We ran WC on InGaAl2Sb3As (Cm, #8) (remark: doubtful: it includes the strain energy of another functional's geometry) and found that its heat of formation is 0.0 eV/atom.
We ran r²SCAN on SrRh3As2 (C2/m, #12) and found that its heat of formation is -0.8 eV/atom.
We ran r2SCANh on Li7Mn20O40 (Cm, #8) and found that its heat of formation is -2.0 eV/atom.
When BaSn2P2 (R-3m) (no spin) is calculated with r²SCAN, the heat of formation is -0.6 eV/atom.